crystal; symmetry; case; functional; result
Sc4InAl2N7; R3m; -; PET-MAD-S 1.6 (machine-learned potential); "lowest zone-center optical phonon frequency (negative if imaginary) 88.37 cm⁻¹; average lattice thermal conductivity at 300 K 10.27 W/m·K; lattice contribution to the thermal conductivity normal to the c axis at 300 K 11.86 W/m·K; c-axis component of the lattice thermal conductivity tensor at 300 K 7.102 W/m·K; lattice thermal conductivity (κxx + κyy + κzz)/3 at 300 K with one isotope per element 10.28 W/m·K"
trigonal ordered In0.5Ga0.5P0.75As0.25; P3m1, No. 156; -; PET-MAD-S 1.6 (machine-learned potential); lowest zone-center optical phonon frequency (negative if imaginary) 46.43 cm⁻¹
rhombohedral Ru-Pt-Ni-Al compound Ru2PtNiAl4; R-3m, No. 166; -; PET-OMat-S (machine-learned potential); lowest zone-center optical phonon frequency (negative if imaginary) 130.6 cm⁻¹
cubic lithium scandium nickel silicide (LiScNiSi); F-43m, No. 216; -1.2% biaxial strain in the (001) plane; HSE; lowest zone-center optical phonon frequency (negative if imaginary) 216.9 cm⁻¹